Crystal & Space group & Theory & Remark & Total spin moment [μB/formula unit] \\
\hline
CrCu4Rh2Pd & P-4m2 & r²SCAN-L & another spin order may be lower & 2.10 \\
orthorhombic YCrO$_{3}$ & Pnma, No. 62 & PBE+U & - & 0.00 \\